Computed values

According to DFT-r2SCAN, Ag$_{10}$Si$_{4}$O$_{13}$ (P$\bar{1}$) has a hole effective mass at 3 degrees from the crystallographic c direction of 3.5 m_0, a hole eff. mass (11° from a) of 12 m_0 and a hole effective mass at 5° from the normal to the ac plane of 17 m_0.
According to r²SCAN+U+rVV10, Co$_{3}$CrO$_{8}$ (C2/m) has a hole mass m$_{h}$ at 27 degrees from [101] of 1.3 m_0, a hole eff. mass (b direction) of 2.5 m_0 and a hole mass m$_{h}$ at 8 degrees from [10$\bar{1}$] of 8.9 m_0.
According to DFT-r2SCAN, Li$_{2}$BeCl$_{4}$ (Pnma) has a hole eff. mass (b direction) of 2.1 m_0, an a-axis hole mass m$_{h}$,a of 3.0 m_0 and a hole eff. mass (c direction) of 4.7 m_0.
According to DFT-r2SCAN, alpha-sodium aluminate (R$\bar{3}$m) has a valence-band hole effective mass within the ab plane of 4.2 m_0 and a hole eff. mass (c direction) of 2.0 m_0.